[r²SCAN] tetragonal Sr2Ag2NiO2Se2 in No. 139: mn* parallel to the (001) plane = 0.73 m_e, electron effective mass along the c axis = 0.27 m_e
[r²SCAN] tetragonal CaCu2GeSe4 in No. 121: mn* parallel to the (001) plane = 0.23 m_e, electron effective mass along the c axis = 0.17 m_e
[r2SCAN+rVV10] monoclinic C2H8BrN in No. 15: me* (17° from [001]) = 0.88 m_e, conduction-band effective mass 17° off the bc-plane normal = 1.1 m_e, electron effective mass along [010] = 1.3 m_e
[r2SCAN+rVV10] monoclinic HfZrS6 in No. 6: electron effective mass along [010] = 0.33 m_e, effective mass of electrons at an angle of 2° to the crystallographic a axis = 1.2 m_e, electron effective mass in a direction tilted 2 degrees from the perpendicular to the ab plane = 14 m_e
[r²SCAN] monoclinic PN2H (phosphorus nitride imide) in No. 13: conduction-band effective mass 11° off the bc-plane normal = 0.72 m_e, electron effective mass along [010] = 1.2 m_e, me* (11° from [001]) = 5.8 m_e
[r2SCAN+rVV10] rhombohedral Ba3As2 (tribarium diarsenide) in No. 167: mn* parallel to the (001) plane = 0.33 m_e, electron effective mass along the c axis = 0.21 m_e
[r²SCAN] trigonal K2HgF6 in No. 164: mn* parallel to the (001) plane = 2.8 m_e
[r²SCAN] monoclinic K2SeS2O6 in No. 14: me* (20° from [001]) = 7.3 m_e, electron effective mass along [010] = 13 m_e, conduction-band effective mass 20° off the bc-plane normal = 24 m_e
[r²SCAN] KNaPbF6 in P-31c: mn* parallel to the (001) plane = 1.2 m_e, electron effective mass along the c axis = 1.4 m_e
[r2SCAN+U] tetragonal BiNiSbO6 in No. 102: mn* parallel to the (001) plane = 0.26 m_e, electron effective mass along the c axis = 0.23 m_e
[r2SCAN+U] tetragonal PtCrTaO6 in No. 102: mn* parallel to the (001) plane = 0.88 m_e, electron effective mass along the c axis = 1.1 m_e
[r²SCAN] trigonal Tl3AcAs2O6 in No. 164: mn* parallel to the (001) plane = 2.3 m_e, electron effective mass along the c axis = 2.4 m_e
[r2SCAN+rVV10] orthorhombic ScInS3 in No. 36: effective electron mass in the a direction = 0.67 m_e, electron effective mass along the c axis = 1.1 m_e, electron effective mass along [010] = 5.6 m_e
[r2SCAN+rVV10] monoclinic H2SO4 (sulphuric acid) in No. 15: effective mass of electrons at an angle of 7° to the crystallographic a axis = 0.49 m_e, electron effective mass in a direction tilted 7 degrees from the perpendicular to the ab plane = 0.58 m_e, electron effective mass along [010] = 0.59 m_e
[r²SCAN] tetragonal Cs2PtH4 in No. 136: mn* parallel to the (001) plane = 1.5 m_e, electron effective mass along the c axis = 1.9 m_e
[r²SCAN] triclinic Ag2InAsS4 in No. 1: electron effective mass in a direction tilted 12 degrees from the perpendicular to the ab plane = 0.64 m_e, electron effective mass at 12° from [110] = 0.92 m_e, effective mass of electrons at an angle of 26° to the crystallographic a axis = 1.0 m_e
[r2SCAN+U] monoclinic Na2Ti3Cl8 in No. 12: effective mass of electrons at an angle of 4° to the crystallographic a axis = 3.0 m_e, electron effective mass along [010] = 3.3 m_e, electron effective mass in a direction tilted 4 degrees from the perpendicular to the ab plane = 12 m_e
[r²SCAN] monoclinic RbH5P2O8 (rubidium pentahydrogen bis(phosphate)) in No. 15: electron effective mass at 6° from [101] = 0.55 m_e, me* perpendicular to that axis = 0.51 m_e
[r²SCAN] rhombohedral Na4CaP2 in No. 166: mn* parallel to the (001) plane = 0.21 m_e, electron effective mass along the c axis = 0.16 m_e
[r2SCAN+rVV10] C20H30N8O8 in P-1: effective mass of electrons (18° from the normal to the a–c plane) = 8.5 m_e
[r2SCAN+rVV10] RbLiGa2Cl8 in R-3: mn* parallel to the (001) plane = 0.60 m_e, electron effective mass along the c axis = 0.74 m_e
[r2SCAN+rVV10] triclinic Rb4HgP2S8 in No. 2: electron effective mass at 20° from [1−10] = 0.89 m_e, electron effective mass at 25° from [110] = 1.1 m_e, electron effective mass in a direction tilted 19 degrees from the perpendicular to the ab plane = 5.6 m_e
[r2SCAN+rVV10] orthorhombic SrSnOTe in No. 62: electron effective mass along [010] = 0.36 m_e, effective electron mass in the a direction = 0.45 m_e, electron effective mass along the c axis = 3.7 m_e
[r²SCAN] TlNbV2O8 in Pnma: electron effective mass along [010] = 1.2 m_e, electron effective mass along the c axis = 3.1 m_e, effective electron mass in the a direction = 17 m_e